First-principles data

We ran r2SCAN on C19H15ClN4O (space group Cc, #9) and found that its r2SCAN gap without the coupling is 2.86 eV.
We ran r2SCAN on Be(NH3)4Cl2 (space group Pna21, #33) and found that its r2SCAN gap without the coupling is 5.48 eV.